Task: estimate the DFT (r2SCAN) result for TaPd₁₂Sn₃ (P4/mmm, No. 123).
Answer: E_above_hull 0.0 meV atom⁻¹, cohesive energy (E_coh) 4.69 eV atom⁻¹, total density of states (TDOS) at EF 0.16 per eV per atom, band value of the electronic specific heat coefficient 5.9 mJ/(mol K²), mass density 11.91 g/cm^3 and heat of formation with spin-orbit effects included -0.498 eV atom⁻¹

Task: estimate the DFT (r2SCAN) result for Mg₂CuAg (P4/mmm, No. 123).
Answer: E_above_hull 45 meV atom⁻¹, cohesive energy (E_coh) 2.66 eV atom⁻¹, total density of states (TDOS) at EF 0.28 per eV per atom, band value of the electronic specific heat coefficient 2.64 mJ/(mol K²) and mass density 5.48 g/cm^3

Task: estimate the DFT (r2SCAN) result for NbCo₂Ir (P4/mmm, No. 123).
Answer: E_above_hull 52 meV atom⁻¹, cohesive energy (E_coh) 6.00 eV atom⁻¹, total density of states (TDOS) at EF 0.56 per eV per atom, band value of the electronic specific heat coefficient 5.32 mJ/(mol K²), mass density 12.82 g/cm^3 and heat of formation with spin-orbit effects included -0.245 eV atom⁻¹

Q: What does DFT-PBEsol give for Ga₂BSb₃ (P3m1, No. 156)?
A: The lowest optical phonon frequency at Γ (imaginary shown as negative) is 39.24 cm^-1, the orientation-averaged linear thermal expansion coefficient αL(300 K) is 6.833 ×10⁻⁶ K⁻¹, the linear thermal expansion coefficient perpendicular to the c axis at 300 K is 7.113 ×10⁻⁶ K⁻¹, the linear thermal expansivity along c at 300 K is 6.273 ×10⁻⁶ K⁻¹, the Grüneisen parameter at 300 K is 0.836 and the Cp(300 K) is 137.28 J/(mol K).

Q: What does DFT (r2SCAN) give for TaCoAs (P-62m, No. 189)?
A: The E_above_hull is 146 meV atom⁻¹, the cohesive energy (E_coh) is 5.48 eV atom⁻¹, the total density of states (TDOS) at EF is 0.70 per eV per atom, the band value of the electronic specific heat coefficient is 4.95 mJ/(mol K²), the mass density is 12.58 g/cm^3 and the heat of formation with spin-orbit effects included is -0.291 eV atom⁻¹.

Task: estimate the r2SCAN+rVV10 result for B-Si-Na-O glass (cation ratio B:Si:Na = 44:34:22) (remark: a learned potential made the glass).
Answer: vibrational contribution to the entropy at 300 K 1.91 k_B per atom and zero-point energy per atom 107 meV atom⁻¹

Task: estimate the DFT (r2SCAN) result for MnPtZn₄ (P2₁/m, No. 11).
Answer: E_above_hull 38 meV atom⁻¹, cohesive energy (E_coh) 2.78 eV atom⁻¹, total density of states (TDOS) at EF 0.28 per eV per atom, band value of the electronic specific heat coefficient 3.96 mJ/(mol K²), mass density 10.1 g/cm^3 and heat of formation with spin-orbit effects included -0.303 eV atom⁻¹

Task: estimate the r2SCAN+rVV10 result for Tl₃ScPa₂Te₆ (C2/m, No. 12).
Answer: E_above_hull 45 meV atom⁻¹, cohesive energy (E_coh) 4.18 eV atom⁻¹, total density of states (TDOS) at EF 0.49 per eV per atom, band value of the electronic specific heat coefficient 13.9 mJ/(mol K²), mass density 7.88 g/cm^3 and heat of formation with spin-orbit effects included -0.805 eV atom⁻¹

Task: estimate the DFT (r2SCAN) result for La3Pd2Ga3 (P-62m).
Answer: E_above_hull 130 meV atom⁻¹, cohesive energy (E_coh) 4.29 eV atom⁻¹, total density of states (TDOS) at EF 0.74 per eV per atom, band value of the electronic specific heat coefficient 14.00 mJ/(mol K²) and mass density 7.28 g/cm^3

Q: What does DFT (r2SCAN) give for orthorhombic perovskite CaRuO₃?
A: The E_above_hull is 0.0 meV atom⁻¹, the cohesive energy (E_coh) is 5.46 eV atom⁻¹, the total density of states (TDOS) at EF is 0.37 per eV per atom, the band value of the electronic specific heat coefficient is 4.35 mJ/(mol K²) and the mass density is 5.54 g/cm^3.
When it is measured, the Sommerfeld coefficient is 84 mJ/(mol K²) (fit between 3 and 10 K).

Task: estimate the PBEsol+DMFT result for ordered Ba₀.₅Sr₀.₅NbO₃ (Fm-3m, No. 225).
Answer: γ 4.160 mJ/(mol K²)

Task: estimate the DFT (r2SCAN) result for Ca₂Zn₃Sn₆ (Cmcm, No. 63).
Answer: E_above_hull 35 meV atom⁻¹, cohesive energy (E_coh) 2.85 eV atom⁻¹, total density of states (TDOS) at EF 0.23 per eV per atom, band value of the electronic specific heat coefficient 5.9 mJ/(mol K²), mass density 6.07 g/cm^3 and heat of formation with spin-orbit effects included -0.294 eV atom⁻¹

Q: What does r2SCAN+U give for Sr3FeScO6 (R-3c)?
A: The Cv (T = 50 K) is 35 J/(mol K), the Cv (T = 100 K) is 104 J/(mol K), the Cv (T = 200 K) is 190 J/(mol K), the Cv (T = 298 K) is 228 J/(mol K), the Cv (T = 600 K) is 261 J/(mol K) and the Cv (T = 1000 K) is 270 J/(mol K).

Task: estimate the DFT (r2SCAN) result for Hf2TiRh9 (P4/mmm).
Answer: E_above_hull 2 meV atom⁻¹, cohesive energy (E_coh) 6.27 eV atom⁻¹, total density of states (TDOS) at EF 0.84 per eV per atom, band value of the electronic specific heat coefficient 23.6 mJ/(mol K²), mass density 12.57 g/cm^3 and heat of formation with spin-orbit effects included -0.740 eV atom⁻¹

Q: What does PBEsol+DMFT give for V2Ir3Ga (P4/mmm)?
A: The γ is 13.878 mJ/(mol K²).

Task: estimate the PBEsol+DMFT at 600 K with a fixed double counting result for V3Co3Ga2 (Pn-3m).
Answer: magnetic-ion contribution to the states at the poorer edge of the DMFT gap (0 if there is no gap or a wide band sets it) 0.00 % and electronic heat capacity coefficient by DMFT 46.88 mJ/(mol K²)

Q: What does PBEsol+DMFT give for Co₄AgRu₅ (P4/mmm, No. 123) (in the Co₄AgAl₅ lattice)?
A: The γ is 109.2 mJ/(mol K²).

Task: estimate the DFT (r2SCAN) result for ordered Mg₀.₅Hg₀.₅SiAs₂ (I-4, No. 82).
Answer: average atomic volume at 300 K 23.85 Å3/atom, density at 300 K 5.05 g/cm^3, static bulk modulus 67 GPa, bulk modulus (0 K) 66 GPa, bulk modulus (300 K) 65 GPa and isobaric heat capacity at 300 K 90.4 J/(mol K)

Task: estimate the r2SCAN+rVV10 result for Na₂CaSnTe₄ (P2/m, No. 10).
Answer: E_above_hull 64 meV atom⁻¹, cohesive energy (E_coh) 3.18 eV atom⁻¹, total density of states (TDOS) at EF 0.22 per eV per atom, band value of the electronic specific heat coefficient 4.16 mJ/(mol K²), mass density 4.80 g/cm^3 and heat of formation with spin-orbit effects included -0.934 eV atom⁻¹

Task: estimate the DFT (r2SCAN) result for Sr₂Ag₃ (Immm, No. 71).
Answer: E_above_hull 32 meV atom⁻¹, cohesive energy (E_coh) 2.70 eV atom⁻¹, total density of states (TDOS) at EF 0.39 per eV per atom, band value of the electronic specific heat coefficient 4.65 mJ/(mol K²) and mass density 6.03 g/cm^3

Task: estimate the DFT (r2SCAN) result for glassy iron-boron-phosphorus (81 at.% Fe, 10 at.% B and 9 at.% P) (remark: a learned potential made the glass).
Answer: vibrational contribution to the entropy at 300 K 3.21 k_B per atom and zero-point energy per atom 44.2 meV atom⁻¹

Q: What does DFT (r2SCAN) give for ZrCoRuSi₂ (I-4m2, No. 119)?
A: The E_above_hull is 32 meV atom⁻¹, the cohesive energy (E_coh) is 5.98 eV atom⁻¹, the total density of states (TDOS) at EF is 0.41 per eV per atom, the band value of the electronic specific heat coefficient is 4.85 mJ/(mol K²) and the mass density is 7.07 g/cm^3.

Task: estimate the DFT (r2SCAN) result for MnPd3Ag (P21/m).
Answer: E_above_hull 43 meV atom⁻¹, cohesive energy (E_coh) 3.94 eV atom⁻¹, total density of states (TDOS) at EF 0.33 per eV per atom, band value of the electronic specific heat coefficient 3.95 mJ/(mol K²) and mass density 10.4 g/cm^3

Task: estimate the DFT (r2SCAN) result for HfCuSn (P6₃mc, No. 186).
Answer: E_above_hull 0.0 meV atom⁻¹, cohesive energy (E_coh) 4.80 eV atom⁻¹, total density of states (TDOS) at EF 0.33 per eV per atom, band value of the electronic specific heat coefficient 2.31 mJ/(mol K²), mass density 10.88 g/cm^3 and heat of formation with spin-orbit effects included -0.291 eV atom⁻¹